Simulation summary

Crystal, Space group, Functional, Result
Mg8Ni15PdO24, Cmm2, r2SCAN+U, unit-cell volume (Z = 2) 891.8 Å³
Ti2SnO5, P21/c, r2SCAN+rVV10, unit-cell volume 390.4 Å³; number of atoms in the cell 32
MnSn2TeO8, Cmmm, r2SCAN+U, unit-cell volume (24 atoms) 286.1 Å³
Cu2HgSiTe2S2, Fmm2, vdW-DF2, unit-cell volume 860.5 Å³; number of atoms in the cell 32; volume per atom 26.89 Å³
InAl8, I4/mmm, r2SCAN, unit-cell volume 306.4 Å³; number of atoms in the cell 18
Ag2CuPO4, P1, HSE06, unit-cell volume (Z = 1) 106.3 Å³
Au3B2, Imma, r2SCAN, unit-cell volume 287.0 Å³; number of atoms in the cell 20
Hf4V2Al3C3, C2/c, r2SCAN, unit-cell volume 708.0 Å³; number of atoms in the cell 48
ScGe2InTe5, P3m1, rev-vdW-DF2, unit-cell volume 261.1 Å³; number of atoms in the cell 9
CaLa2Pt2, Pmmn, r2SCAN+rVV10, unit-cell volume (10 atoms) 285.8 Å³; volume per atom 28.58 Å³
InSe2, P-3m1, PBEsol, unit-cell volume 69.87 Å³; number of formula units Z 1; volume per atom 23.29 Å³
Nd5GaSb3, P63/mcm, r2SCAN, unit-cell volume (Z = 2) 513.5 Å³
LiFeGe, P2_1/m, r2SCAN, unit-cell volume 87.30 Å³; number of atoms in the cell 6
LiEuSb, P-6m2, r2SCAN, unit-cell volume 81.39 Å³; number of formula units Z 1
In4S3Te3, C2/m, r2SCAN+rVV10, unit-cell volume 556.6 Å³; number of formula units Z 2
AuSnSb, P4_222, r2SCAN, unit-cell volume (12 atoms) 311.7 Å³